First-principles data

Task: estimate the r2SCAN result for LaNiZn (P-62m).
Answer: plasma frequency along the a axis 3.2 eV and Drude plasma energy ħω_p in the c direction 4.4 eV

Task: estimate the r2SCAN result for Sr2MgIrO6 (I4/m) (remark: without LO-TO splitting).
Answer: highest-frequency Γ mode without LO–TO splitting 790 cm-1

Q: What does PBEsol give for a neutral Se vacancy defect (next to 1 Cu and 3 Mn) in CuMn4GaSe8 (I-4m2) (pure-element reservoirs, 28-atom supercell)?
A: The formation energy E_f is 2.2 eV.

Q: What does r2SCAN give for NaSrVO4 (P21/c)?
A: The conduction-band effective mass is 14.00 m_0.

Q: What does r2SCAN+rVV10 give for a-Hf0.71Ti0.14Al0.09Zr0.06Ox (remark: a learned potential made the glass)?
A: The Cahill minimum lattice thermal conductivity at 300 K is 0.98 W/mK, the κ_min (Cahill-Pohl, high-T limit) is 1.1 W/mK, the longitudinal sound velocity is 5.08 km s⁻¹ and the shear wave velocity is 2.68 km s⁻¹.

Q: What does r2SCAN give for CaLaCo2 (Amm2)?
A: The formation energy is 0.1 eV atom⁻¹.

Q: What does LDA give for CaMgRh2Ge2 (P-3m1)?
A: The density of states within about 0.2 eV of the Fermi energy is 0.541 states/eV per atom.

Task: estimate the r2SCAN result for MgFe3CuAs4 (P-43m).
Answer: density ρ 4.94 g/cc, energy above the convex hull of competing phases 195 meV per atom and E_coh per atom 3.48 eV atom⁻¹